{"compound": "CuBe", "space_group": "Pm-3m, cubic", "method": "r2SCAN meta-GGA", "electron-phonon coupling parameter λep": 0.32, "share of the total EPC constant due to the three lowest-frequency phonon branches [%]": 57, "Tc [K]": 0.00, "superconducting critical temperature Tc (anisotropic calculation) [K]": 0.00, "electronic heat capacity coefficient renormalised by electron-phonon coupling [mJ/(K² mol of formula units)]": 1.5, "sum of the spin-up and spin-down DOS at the Fermi energy [per eV per atom]": 0.23}
{"compound": "AlTi3N4", "space_group": "Pm-3m, cubic", "method": "r2SCAN meta-GGA", "electron-phonon coupling parameter λep": 0.73, "share of the total EPC constant due to the three lowest-frequency phonon branches [%]": 43, "Tc [K]": 9.7, "superconducting critical temperature Tc (anisotropic calculation) [K]": 13, "McMillan Tc [K]": 11, "Allen–Dynes Tc [K]": 11}